Calculated properties

r2SCAN+rVV10 predicts that the (110) surface of Au5Ag4Ge in P4/mmm (8.2 Å film) has a work function of 4.69 eV.
r2SCAN meta-GGA gives tetragonal Ag4In in I4/m a mean atomic volume of 18.1 Å³ per atom.